Simulation summary

Compound & Symmetry & Functional & Result \\
\hline
rhombohedral YAgSSe & R-3m, No. 166 & GGA-PBEsol & unit cell volume (hexagonal axes) 536.2 Å³; number of formula units Z 6 \\
tetragonal W5Rh & P4/mmm, No. 123 & SevenNet-0 (machine-learned potential) & unit cell volume (Z = 1) 95.52 Å³ \\
rhombohedral Gd3YO6 & R-3, No. 148 & r²SCAN & unit cell volume (hexagonal axes, Z = 6) 934.8 Å³ \\
β-BaZrF6 & - & MS1 & unit cell volume 488.9 Å³; number of atoms in the cell 32; volume per atom 15.28 Å³ \\
triclinic CuAgGeS2Te & P1, No. 1 & MACE-MPA-0 (machine-learned potential) & unit cell volume (Z = 1) 141.6 Å³; volume per atom 23.60 Å³ \\
orthorhombic Hg5S2Se2Te & Imm2, No. 44 & Stillinger-Weber (force field) & unit cell volume 556.9 Å³; number of formula units Z 2 \\
CdMgSe2 & P3m1 & LDA & unit cell volume (4 atoms) 107.1 Å³ \\
AlNbMoO7 & Cm & r2SCAN+rVV10 & unit cell volume (60 atoms) 751.2 Å³ \\
trigonal LiFeS2 & P3m1, No. 156 & r²SCAN & unit cell volume (4 atoms) 79.52 Å³ \\
orthorhombic Ba2OICl & Ima2, No. 46 & r2SCAN+rVV10 & unit cell volume (20 atoms) 645.2 Å³ \\
orthorhombic Y3Cu2 & Cmmm, No. 65 & PET-OMAD-S (machine-learned potential) & unit cell volume (Z = 2) 230.8 Å³ \\
triclinic Al4Se5S & P1, No. 1 & SOGGA & unit cell volume 234.9 Å³; number of atoms in the cell 10; volume per atom 23.49 Å³ \\